Simulation summary

PBE+D3(BJ) run on rhombohedral tantalum disulphide (TaS2) [R-3m, No. 166], two-dimensional structure, 4L finished: cleavage energy = 0.56 J m⁻²
rev-vdW-DF2 run on orthorhombic ordered Sn0.5Ge0.5S0.5Se0.5 [Pmc2_1, No. 26], two-dimensional structure, 2L (remark: doubtful) finished: cleavage energy = 0.52 J m⁻²
PET-OMAD-S+D3(BJ) (machine-learned potential) run on monoclinic diantimony trisulfide (Sb2S3) [C2/m, No. 12], two-dimensional structure, 1-layer-thick film finished: cleavage energy = 0.54 J m⁻²
PBE+D3(BJ) run on paraguanajuatite (dibismuth triselenide), two-dimensional structure, 3L finished: cleavage energy = 0.41 J m⁻²
vdW-DF run on alpha-tin(II) oxide, two-dimensional structure, 2L finished: cleavage energy = 0.29 J m⁻²
PBE+D3(BJ) run on trigonal ordered In0.5Ga0.5Se [P-3m1, No. 164], two-dimensional structure, 3L finished: cleavage energy = 0.29 J m⁻²
PBE+D3(BJ) run on monoclinic TaMoS2Se2 [Cm, No. 8], two-dimensional structure, 2L finished: cleavage energy = 0.63 J m⁻²
PBE+D3(BJ) run on WMoSe3Te [Pmn21], sheet, 2 layers finished: cleavage energy = 0.61 J m⁻²
r2SCAN+rVV10 run on trigonal platinum disulphide (PtS2) [P-3m1, No. 164], two-dimensional structure, 4L finished: cleavage energy = 0.38 J m⁻²
PBE+D3(BJ) run on monoclinic BiSb3Te6 [Cm, No. 8], two-dimensional structure, 1-layer-thick film finished: cleavage energy = 0.45 J m⁻²
PBE+D3 run on hexagonal bismuth tellurium chloride (BiTeCl) [P6_3mc, No. 186], two-dimensional structure, 3L finished: cleavage energy = 0.34 J m⁻²
PBE+D3(BJ) run on monoclinic ordered Sb2Se1.5Te1.5 [Cm, No. 8], two-dimensional structure, 3L finished: cleavage energy = 0.43 J m⁻²